Calculated properties

formula & symmetry & system & theory & remark & result \\
\hline
Al$_{2}$FeS$_{4}$ & I$\bar{4}$2m, tetragonal & - & r2SCAN & - & mean Bader charge (Fe) 1.09 e; mean Bader charge (Al) 2.34 e; mean Bader charge (S) -1.44 e \\
AuRhTi & Imm2, orthorhombic & - & r2SCAN & - & states at Fermi level with spin-orbit coupling 0.46 per eV per atom \\
AmTe2O5Br & I4/mmm & - & r2SCAN+rVV10 & - & mean Bader charge (Am) 2.18 e; mean Bader charge (Te) 2.36 e; mean Bader charge (Br) -0.66 e; mean Bader charge (O) -1.25 e \\
CuCrHfS4 & Cm & - & r2SCAN & - & cohesive energy with spin-orbit coupling 4.79 eV/atom \\
BO$_{5}$SbZn & C2/c, monoclinic & - & r2SCAN shifted to the HSE06 gap & - & onset of direct absorption at 1 per μm 5.33 eV; calculated onset above band gap 0.93 eV; onset of direct absorption at 10 per μm 6.01 eV; direct absorption at 589 nm 0.00 per μm; efficiency of an ideal solar cell 0.5 μm thick by direct absorption 0.0 % \\
AlCoMn$_{2}$ & F$\bar{4}$3m, cubic & [001] axis strained by +1%, remaining dimensions unchanged & PBEsol & doubtful & lowest optical phonon at the zone centre (negative if imaginary) 251.0 cm⁻¹ \\
Y4Mg & I4/mmm & - & r2SCAN & - & colour CIELAB (L*) 77; colour CIELAB (a*) -2; colour CIELAB (b*) -3; colour CIELAB (C*) 4 \\
BaFeGe$_{2}$ & C2/m, monoclinic & - & r2SCAN & - & log moment slope with log volume 0.56; hydrostatic bulk modulus 57.2 GPa \\
Fe$_{6}$IrNi & Cmmm, orthorhombic & - & r2SCAN & - & states at the Fermi level 0.51 per eV per atom \\
InMgSrY & P4mm, tetragonal & - & r2SCAN & - & colour CIELAB (L*) 79; colour CIELAB (a*) 1; colour CIELAB (b*) 1; colour CIELAB (C*) 1 \\
SrZnNi2F8 & Cmmm & - & r2SCAN+U & - & Curie Weiss temperature -19 K \\
Ca$_{2}$Ga$_{4}$Pt$_{3}$Rh & P$\bar{4}$m2, tetragonal & - & r2SCAN & - & energy of formation -0.94 eV/atom \\
BiFe2OsO8 & Cmmm & - & HSE06 & - & calculated least direct gap 0.87 eV \\
BiS$_{8}$Sb$_{4}$ & F$\bar{4}$3m, cubic & - & r2SCAN+rVV10 & - & unscreened plasma energy of free electrons 1.08 eV; lowest plasmon 0.64 eV; width of clear window above plasmon 0.00 eV; sunlight absorbed by an opaque piece 67 %; daylight through a 10 nm film 39 %; mean interband ε2 from 800 to 2500 nm 1.5 \\
Co$_{7}$Pt & Fm$\bar{3}$m, cubic & +3% biaxial strain parallel to (001), zero out-of-plane strain & PBEsol & - & net moment 1.52 μB/atom \\
GaSb-I & - & Te dopant on a Sb site paired with a vacant Sb site & r2SCAN & the host may rearrange around Te_Sb–v_Sb(+2); Te_Sb–v_Sb(0) can rearrange into a lower defect; the host may rearrange around Te_Sb–v_Sb(0); Te_Sb–v_Sb can rearrange into a lower defect & transition level above valence band (+2/0) -0.15 eV \\
Al2SbP & I-42d & holes & HSE06 + SOC & - & highest power factor over relaxation time (with a coefficient of at least 100 microvolt per K, 300 K) 10 ×10¹⁰ W/(m K² s) \\
Al$_{25}$Si$_{12.5}$O$_{62.5}$ glass & - & Cu interstitial defect, arithmetic mean over sites & HSE06 & this method failed its lab check; a learned potential made the glass; HSE06 spreads holes too much in silica & transition level above valence band (+2/+1) 1.40 eV; transition level below conduction band (+2/+1) 4.34 eV; transition level above valence band (+1/0) 4.66 eV; transition level below conduction band (+1/0) 1.08 eV; transition level above valence band (0/-1) 3.76 eV; transition level below conduction band (0/-1) 1.98 eV \\
Ba$_{2}$Ga$_{3}$Sn$_{4}$Zn & P$\bar{4}$m2, tetragonal & - & r2SCAN & - & colour CIELAB (L*) 82; colour CIELAB (a*) -3; colour CIELAB (b*) 0.00; colour CIELAB (C*) 3 \\
indium beta-alumina (Al$_{11}$InO$_{17}$) & - & p-type transport & r2SCAN + SOC & - & Seebeck coefficient at 300 K (doping 1e+18 per cm³) 714 μV/K; Seebeck coefficient at 300 K (doping 1e+19 per cm³) 515 μV/K; Seebeck coefficient at 300 K (doping 1e+20 per cm³) 317 μV/K; Seebeck coefficient at 300 K (doping 1e+21 per cm³) 121 μV/K \\
DyPtSb & F-43m & at 600 K & r2SCAN & - & frequency below which heat is carried in 100 nm grains (50%) 65 cm-1; frequency below which heat is carried in 100 nm grains (90%) 139 cm-1 \\
Ru$_{2}$YZr & P4/mmm, tetragonal & - & r2SCAN & - & unscreened plasma energy of free electrons 6.02 eV; least unscreened plasma energy over polarisations 5.88 eV; lowest plasmon 11.72 eV; sunlight absorbed by an opaque piece 44 %; daylight through a 10 nm film 27 %; width of hyperbolic range 0.00 eV \\
Bi$_{4}$Ge$_{3}$O$_{12}$(110) (I$\bar{4}$3d)/AlSb(110) (F$\bar{4}$3m) heterostructure & - & - & r2SCAN+rVV10 with HSE06 band edges & - & valence offset (film less substrate) -2.35 eV; conduction offset (film less substrate) 0.682 eV \\
AuBiO$_{2}$ & P2$_{1}$/m, monoclinic & absolute temperature 600 K & r2SCAN+rVV10 & - & lattice thermal conductivity 2.4 W/(m K); isotopically pure lattice thermal conductivity 2.4 W/(m K); lattice thermal conductivity in 100 nm grains 1.9 W/(m K); lattice thermal diffusivity 1.1 mm²/s; isochoric heat capacity 2.32 MJ/(m³ K); heat capacity weighted anharmonic linewidth percent of frequency 6.4 \\
Cu$_{2}$Se$_{3}$Si & Cc, monoclinic & - & HSE06 with independent particles & - & electronic permittivity by independent particles on HSE06's bands 7.73; absorption coefficient at 248 nm on HSE06's bands 75.81 per μm \\
CaGa & Pnma & - & r2SCAN & - & nearest neighbours (Ga–Ga) 2.58 Å; nearest neighbours (Ca–Ga) 3.14 Å \\
Ga$_{5}$La$_{2}$Rh$_{3}$ & Ibam, orthorhombic & - & r2SCAN & - & calculated band gap 0.00 eV \\
PtRhW$_{2}$ & P4/mmm, tetragonal & - & r2SCAN & - & states at the Fermi level per eV per atom of its element (W 5d) 0.75; states at the Fermi level per eV per atom of its element (Rh 4d) 0.43; states at the Fermi level per eV per atom of its element (Pt 5d) 0.26 \\
alpha-Al$_{2}$O$_{3}$ & R$\bar{3}$c, rhombohedral & Hf dopant on an Al site & PBE0 & - & transition level above valence band (+1/0) 7.17 eV; transition level above valence band (0/-1) 7.82 eV \\
Au$_{5}$Zn$_{2}$ & C2/c, monoclinic & (110) slab, film thickness 9.1 Å & r2SCAN & - & work function 4.78 eV \\
BNPa & Cmcm, orthorhombic & - & r2SCAN & - & net moment 0.00 μB/atom \\
CuGa2Al & P21/m & - & r2SCAN & - & colour CIELAB (L*) 89; colour CIELAB (a*) 0.00; colour CIELAB (b*) -1; colour CIELAB (C*) 1 \\